First-principles data

Crystal  Space group  Functional  Cell volume [Å³]  Number of formula units Z
AgZnGa2  Pmna  r2SCAN meta-GGA  136.8  2
AgFeCl5  P-1, triclinic  r2SCAN+rVV10  348.0  2